| Crystal | Space group | Functional | Remark | Result |
|---|---|---|---|---|
| UMn₂Al₁₀ | Cmcm | r2SCAN | - | magnetic moment 0.00 μB per formula unit |
| ZrMnSi | P4/nmm | r2SCAN | - | total magnetic moment 0.00 μB/formula unit |
| Zn₃BeTe₄ | I4̄2m | r²SCAN+rVV10 | - | net magnetic moment per formula unit 0.00 μB |
| LaTiGe | P4/nmm | r2SCAN | - | net magnetic moment 0.44 μB per formula unit |
| Cs₂AgCuO₂ | C2/m | r²SCAN+rVV10 | - | magnetic moment per formula unit 0.00 μB |
| Hf₂NbMn₈Al | P3m1 | r2SCAN | - | magnetic moment per formula unit 0.00 μB |
| CrTaAs₂ | P3̄m1 | LDA | - | net magnetic moment 0.00 μB/formula unit |
| Na₂UI₆ | R3̄ | r²SCAN+D3(BJ) | other calculations of this phase find no net moment | magnetic moment 2.00 μB per formula unit |
| TmPtSb | F-43m | PBE | 4f moments left out | total magnetic moment 0.00 μB/formula unit |
| Eu₂Rh₄AsP₃ | Amm2 | HSEsol | another spin order may be lower | net magnetic moment per formula unit 14.70 μB |
| ZrTaBN | Cmcm | PBE | - | total magnetic moment 0.00 μB/formula unit |
| Li6Mn5SbO12 | C2/m | r2SCAN | another spin order may be lower | magnetic moment 22.01 μB/formula unit |